Calculated properties

compound	system	method	remark	result	observed
orthorhombic Bi2Se3	V_{Se}, crystallographic site 4c, frac. coords. [0.22, 0.25, 0.3]	hybrid DFT (HSE06)	further charges may be stable	transition level ε(0/2+) measured from the VBM 1.27 eV; transition level ε(0/2+) measured down from the CBM 0.26 eV	-
ilmenite-type CdSnO3	-	hybrid DFT (HSE06)	-	calculated energy gap 2.8 eV	band gap = 3.07 eV (ilmenite)